First-principles data

Ba3Mo2O7(105) slab (I4/mmm), terminated by O over half a layer of O, O and Ba / r²SCAN+U / mean in-plane tensile surface stress: 0.3 N/m
ordered Pb2CdSe2.5Te0.5(10-10) slab (P-3m1), 3.7 Å thin film / optB88-vdW / surface ionisation energy: 5.08 eV